Computed values

| crystal | space group | method | onset of direct absorption at 1 per μm [eV] | calculated onset above band gap [eV] | onset of direct absorption at 10 per μm [eV] | direct absorption at 589 nm [per μm] | efficiency of an ideal solar cell 0.5 μm thick by direct absorption [%] |
|---|---|---|---|---|---|---|---|
| Na2CaPbF6 | #146 | r2SCAN shifted to the HSE06 gap | 6.18 | 0.01 | 6.58 | 0.00 | 0.0 |